SrMg4 in I4/m, no. 87 by GGA-PBEsol => unit-cell volume 273.9 Å³, number of formula units Z 2
CoCrVO7 in P-1, no. 2 by r2SCAN+U => unit cell volume 271.4 Å³, number of atoms in the cell 20
Pb2Cd2SnSe5 in P-1, no. 2 by GGA-PBEsol => cell volume V (Z = 1) 255.2 Å³
CdP2 in I4122 by PET-OMat-S+D3(BJ) (machine-learned potential) => volume of the conventional unit cell 263.5 Å³, number of atoms in the cell 12, volume per atom 21.95 Å³
Rh2Sn6Ge in C2/m, no. 12 by r2SCAN meta-GGA => conventional cell volume (72 atoms) 1598 Å³
SrCaN in P3m1, no. 156 by optB86b-vdW => volume of the unit cell (Z = 1) 77.79 Å³, volume per atom 25.93 Å³
ilmenite-type MnSnO3 in R-3, no. 148 by r2SCANh => unit cell volume (hexagonal axes, 30 atoms) 358.5 Å³
Ca4Bi3SbO14 in C2/m, no. 12 by r2SCAN meta-GGA => unit cell volume 610.3 Å³, number of atoms in the cell 44
Li2SrGeO4 in I-42m, no. 121 by r2SCAN meta-GGA => unit cell volume (16 atoms) 187.4 Å³
AuLi in Pmma, no. 51 by HSE12 => unit cell volume 60.89 Å³, number of formula units Z 2
Hf8Zn in I4/mmm, no. 139 by PET-OMat-S (machine-learned potential) => unit cell volume 388.2 Å³, number of formula units Z 2, volume per atom 21.57 Å³
LuAl3C3 in P63/mmc, no. 194 by GGA-PBE => cell volume (Z = 2) 172.5 Å³, volume per atom 12.32 Å³
SbInO3 in Pnma by PET-OMAD-S (machine-learned potential) => cell volume 266.7 Å³, number of atoms in the cell 20
Ta4Sb2AsP in P-3m1, no. 164 by r2SCAN meta-GGA => volume of the conventional unit cell 155.0 Å³, number of formula units Z 1
Lu2PtI2 in R-3m, no. 166 by r2SCAN+rVV10 => cell volume (hexagonal axes, Z = 3) 453.4 Å³
Au2BiSn in P-6m2 by rSCAN => volume of the unit cell 98.72 Å³, number of atoms in the cell 4, volume per atom 24.68 Å³
K2CaF4 in I4/mmm by r2SCAN meta-GGA => unit-cell volume 258.4 Å³, number of atoms in the cell 14, volume per atom 18.46 Å³
ThIn in Pbcm by r2SCAN meta-GGA => unit-cell volume 458.4 Å³, number of atoms in the cell 16, volume per atom 28.65 Å³
Ni7Ge3 in C2/m, no. 12 by r2SCAN meta-GGA => conventional cell volume (Z = 2) 226.6 Å³
LaAs2P3 in P21/m by r2SCAN+rVV10 => volume of the conventional unit cell (Z = 2) 265.2 Å³, volume per atom 22.10 Å³
InGaAl4P2Bi4 in Cm, no. 8 by MS0 (remark: doubtful: the cell isn't fully relaxed) => volume of the conventional unit cell 687.4 Å³, number of formula units Z 2
Au2Ga2P2SbAs in P2 by r2SCAN meta-GGA => volume of the conventional unit cell 182.9 Å³, number of atoms in the cell 8
NaHgTe in C2/m, no. 12 by r2SCAN meta-GGA => unit cell volume (Z = 4) 401.6 Å³
Hf4Co2Bi5 in P2/m, no. 10 by r2SCAN+rVV10 => unit cell volume (11 atoms) 295.5 Å³